crystal & space group & case & method & energy change ΔE on forming the pair from isolated defects [eV] \\
\hline
Ti$_{3}$Zr$_{3}$Pb$_{6}$O$_{16}$Cl$_{2}$ & Cm, No. 8 & middle dopant pair & MACE-MPA-0 (machine-learned potential) & 0.394 \\